DFT results

We ran WC on tetragonal CaRuSi₂ (#123) and found that its conventional cell volume (4 atoms) is 64.98 Å³.